Calculated properties

Crystal & Space group & Method & Result \\
\hline
tetragonal ordered Mg₀.₅Cd₀.₂₅Zn₀.₂₅O & I4̄2m, no. 121 & B3LYP & unit-cell volume 209.8 Å³; number of atoms in the cell 16 \\
cubic Mg₄Cu₃NaO₁₂ & Im3̄, no. 204 & r²SCAN & volume of the conventional unit cell (40 atoms) 424.0 Å³ \\
monoclinic ordered Ba₀.₂₅Sr₀.₅Ca₀.₂₅Se & P2/m, no. 10 & PET-MAD-S 1.6+D3(BJ) (machine-learned potential) & unit cell volume (8 atoms) 244.7 Å³ \\
ilmenite CdSnO3 & R-3 & GGA-PBEsol & volume of the unit cell (hexagonal axes) 391.9 Å³; number of atoms in the cell 30; volume per atom 13.06 Å³ \\
monoclinic Ga₂Li₂S₃Te & C2, no. 5 & PBEsol+D3(BJ) & unit cell volume 339.6 Å³; number of formula units Z 2 \\
rhombohedral caesium hexafluorobromate & R3̄m, no. 166 & PBEsol+D3(BJ) & unit cell volume (hexagonal axes) 420.5 Å³; number of atoms in the cell 24 \\
hexagonal SnInNi₂ & P6₃/mmc, no. 194 & GGA-PBEsol & volume of the unit cell (Z = 2) 125.8 Å³ \\
tetragonal ZnNb₂ & P4/nmm, no. 129 & r²SCAN & volume of the conventional unit cell 102.1 Å³; number of atoms in the cell 6 \\
orthorhombic GaRb₃P₂ & Immm, no. 71 & r²SCAN & conventional cell volume 855.8 Å³; number of formula units Z 4 \\
trigonal Al₄Cu₂AgIr & P3m1, no. 156 & GGA-PBEsol & unit cell volume (Z = 1) 118.8 Å³ \\
monoclinic PdNiSr₂Se₄ & C2/m, no. 12 & SevenNet-0 (machine-learned potential) & unit-cell volume (16 atoms) 414.1 Å³ \\
cubic Ni₆SnMn & Fm3̄m, no. 225 & GGA-PBEsol & conventional cell volume (Z = 4) 373.2 Å³ \\